First-principles data

BaSrNb2O6 (Fm-3m) / PBEsol+DMFT / Sommerfeld parameter γ 8.33 mJ/(mol K²)
Ti2ZnSn (I4/mmm) / PBEsol+DMFT / Sommerfeld parameter γ 11.104 mJ/(mol K²)
HfNbGaC (P-6m2) / PBEsol+DMFT / Sommerfeld parameter γ 2.744 mJ/(mol K²)
Ag4Co3IrTe8 (R-3m) / PBEsol+DMFT / Sommerfeld parameter γ 16.58 mJ/(mol K²)
V2MoFe (Fm-3m) / PBEsol+DMFT / Sommerfeld parameter γ 4.356 mJ/(mol K²)
V4SnB2Se (P-6m2), on the lattice of V4SnC2Se / PBEsol+DMFT / Sommerfeld parameter γ 12.856 mJ/(mol K²)
Co7Sn (Fm-3m), +2.4% uniaxial strain along [110] / PBEsol+DMFT / Sommerfeld parameter γ 86.24 mJ/(mol K²)
ordered FeNi2Se0.5S1.5 (Cm) / PBEsol+DMFT / Sommerfeld parameter γ 8.470 mJ/(mol K²)
WMoSi2C4 (P3m1) / PBEsol+DMFT / Sommerfeld parameter γ 9.704 mJ/(mol K²)
Nb3Mo2Ru (P4/mmm), on the lattice of V3Mo2Ru / PBEsol+DMFT / Sommerfeld parameter γ 8.316 mJ/(mol K²)
HfNbTe4 (P-3m1) / PBEsol+DMFT / Sommerfeld parameter γ 8.880 mJ/(mol K²)
NiSnBi (R-3m) / PBEsol+DMFT / Sommerfeld parameter γ 2.637 mJ/(mol K²)
TiTaSi (P4/nmm), (100)-oriented surface, 10.7 Å film / PBEsol+DMFT / Sommerfeld parameter γ 7.704 mJ/(mol K²)
HfTiTe4 (P2/m), sheet, 1 layer / PBEsol+DMFT / Sommerfeld parameter γ 6.096 mJ/(mol K²)
MgTaRh2 (I4/mmm), (100)-oriented surface, 4.2 Å film / PBEsol+DMFT / Sommerfeld parameter γ 7.336 mJ/(mol K²)
B19 TiAu (Pmma), (100)-oriented surface, 18.4 Å film / PBEsol+DMFT / Sommerfeld parameter γ 13.852 mJ/(mol K²)